First-principles data

At the SCAN level, KYS2 (No. 164) shows a conventional cell volume of 104.1 Å³, a number of atoms in the cell of 4 and a volume per atom of 26.01 Å³.

At the PET-OMAD-S (machine-learned potential) level, TaNb3 (Fm-3m) shows a conventional cell volume of 281.4 Å³ and a number of atoms in the cell of 16.

According to PET-MAD-S 1.6 (machine-learned potential), TlGaAs2 (No. 123) has a conventional cell volume of 92.74 Å³ and a number of formula units Z of 1.

At the PBEsol level, AlB5N6 (R3) shows a conventional cell volume (hexagonal axes) of 236.9 Å³, a number of atoms in the cell of 36 and a volume per atom of 6.581 Å³.

According to r2SCAN, VAuGa (No. 11) has a conventional cell volume of 93.78 Å³, a number of atoms in the cell of 6 and a volume per atom of 15.63 Å³.

At the r2SCAN level, Mg3Pt4Al (No. 123) shows a conventional cell volume (Z = 1) of 121.8 Å³.

According to r2SCAN+rVV10, WMo3S7Te (No. 6) has a conventional cell volume (12 atoms) of 229.0 Å³.

At the PBEsol level, TlCaBr3 (No. 221) shows a conventional cell volume of 171.7 Å³ and a number of atoms in the cell of 5.

At the OFR2 level, C15 LuRh2 (No. 227) shows a conventional cell volume of 402.2 Å³, a number of atoms in the cell of 24 and a volume per atom of 16.76 Å³.

According to r2SCAN, Ca3NiH (No. 63) has a conventional cell volume of 449.8 Å³, a number of atoms in the cell of 20 and a volume per atom of 22.49 Å³.

At the EAM (force field) level, CoNiCu (No. 12) shows a conventional cell volume of 135.1 Å³ and a number of atoms in the cell of 12.

According to PET-MAD-S 1.6 (machine-learned potential), TaWCN (No. 8) has a conventional cell volume of 85.54 Å³, a number of formula units Z of 2 and a volume per atom of 10.69 Å³.

At the PBEsol level, corundum-type In2O3 (R-3c) shows a conventional cell volume (hexagonal axes) of 379.9 Å³, a number of formula units Z of 6 and a volume per atom of 12.66 Å³.

According to GFN1-xTB (tight binding), In2PAs (P3m1) has a conventional cell volume of 109.0 Å³ and a number of atoms in the cell of 4.

According to HSEsol, Cu5Ge (No. 155) has a conventional cell volume (hexagonal axes, Z = 3) of 214.8 Å³.

At the LDA level, ordered Si0.75Ge0.25S (No. 8) shows a conventional cell volume of 338.2 Å³ and a number of atoms in the cell of 16.